DFT results

| compound | space group | case | method | remark | result |
|---|---|---|---|---|---|
| TaNb2Au6 | R-3m | - | PET-MAD-S 1.6 (machine-learned potential) | - | volume 17 Å3/atom |
| alpha-Si3N4 | P31c | interstitial Mg, in the growth that favours it most | r²SCAN with HSE06 band edges | further charges may be stable | defect formation energy at the valence band maximum (q = +2) -3.72 eV; defect formation energy at the valence band maximum (q = +1) 0.97 eV; defect formation energy at the valence band maximum (q = 0) 5.63 eV |
| MgO(100)/Pt(100) | - | - | r²SCAN+rVV10 | an idealized interface; this method failed its lab check | relaxed-ion inverse interface capacitance -0.7 m²/F; ΔEOT (relaxed ions) -0.2 angstrom |
| CrNbO4 | C2/m | - | r²SCAN+U | - | Pugh's ductility index (B/G) 2.46; compressional wave velocity 7.73 km s⁻¹; speed of sound (transverse waves) 3.97 km s⁻¹; mean sound speed 4.45 km s⁻¹; T_Debye 570 K; glass limit of κ_lat 1.6 W/(m K) |
| Hf2ZrNi2Pd2As4 | Pm | - | r2SCAN | - | volume 17 Å3/atom |
| ordered FeTe0.5Se1.5 | Pm | - | HSE06 | - | theoretical band gap Eg 0.0 eV |
| As2TeSe2 | R3m | - | r²SCAN+rVV10 | - | centroid of the occupied Te 5p PDOS (E_VBM = 0) -2.87 eV; Se 4p PDOS per atom integrated over occupied states 4.3; centroid of the occupied Se 4p PDOS (E_VBM = 0) -2.93 eV |
| Ba2TiSnO6 | Fm-3m | Ba vacancy | r²SCAN with HSE06 band edges | - | PL FWHM (300 K, electron capture, initial charge -1) 0.58 eV |
| Ti2CuAg3 | P-6m2 | - | SevenNet-l3i5 (machine-learned potential) | - | lowest zone-center optical phonon frequency (negative if imaginary) -46.51 cm-1 |
| CaIrSi | P4/nmm | - | r2SCAN | - | formation energy per atom -0.9 eV per atom |
| RuPtCuAl | Pmmm | - | BEEF-vdW | doubtful: the cell and its end members may not have kept one structure | formation energy referenced to the P4/mmm phases of Pt2CuAl and Ru2CuAl 18.41 meV atom⁻¹ |
| diamond cubic Si | Fd-3m | Bi on Si's site next to Ga on Si's site | HSE06 | - | magnetic moment (q = 0) 0 Bohr magnetons |
| ordered Hg0.25Cd0.75Te | P-43m | Cd-site vacancy | HSE06 | - | (0/+2) charge transition level above the VBM 0.10 eV; (0/+2) charge transition level below the CBM 1.02 eV; (-2/0) charge transition level above the VBM 0.51 eV; (-2/0) charge transition level below the CBM 0.61 eV |
| euclase (BeAlSiO4(OH)) | - | - | r2SCAN | - | cohesion energy 5.97 eV per atom |
| WGe5C6 | C222 | at 12 GPa | GFN1-xTB (tight binding) | - | lowest zone-center optical phonon frequency (negative if imaginary) 95.32 cm-1 |
| P63mc AlN(10-10) on Pmc21 AlGaN2(010) [wurtzite (10-10)] | - | - | r²SCAN+rVV10 | - | work of separation W_sep 4.61 J/m²; minimum interfacial distance 1.89 angstrom; interfacial dipole energy -0.391 eV |
| Ca2SnO4 | Pbam | Sn interstitial | DD-RSH-CAM | further charges may be stable | (0/+1) charge transition level above the VBM 4.52 eV; (0/+1) charge transition level below the CBM 1.44 eV; (-2/0) charge transition level above the VBM 4.81 eV; (-2/0) charge transition level below the CBM 1.14 eV |
| ZrTiSi | - | (001)-oriented film, thickness ≈ 7 Å, indices referred to the ordered cell, Nb substituted for the outermost Zr | HSE06 | - | electronic DOS in a window of about ±0.2 eV centered on the Fermi energy 0.496 states/eV per atom |
| Sr8AgSn2 | C2/m | - | r2SCAN | - | ρλ along the worst axis 149 ×10⁻¹⁶ Ω m²; degree of spin polarization of the current 12 % |
| ScGaO3 | C2/m | - | HSE06 | - | theoretical band gap Eg 5.3 eV |
| Ca2MnZrO6 | P21/c | - | r²SCAN+U | - | TCW -37 K |
| T2-MgAl2C2 | P-3m1 | Mg on Al's site, in the growth that favours it most | r²SCAN with HSE06 band edges | further charges may be stable | defect formation energy at mid-gap 0.93 eV |
| Ce(CO3)2 | I-42d | - | r2SCAN | - | 11 component of the elastic stiffness tensor in Voigt notation 170 GPa; 12 component of the elastic stiffness tensor in Voigt notation 108 GPa; 13 component of the elastic stiffness tensor in Voigt notation 94.2 GPa; 33 component of the elastic stiffness tensor in Voigt notation 98.2 GPa; 44 component of the elastic stiffness tensor in Voigt notation 61.5 GPa; 66 component of the elastic stiffness tensor in Voigt notation 39.4 GPa |
| YZr2Ag | P4mm | - | r2SCAN | - | formation energy per atom -0.1 eV per atom |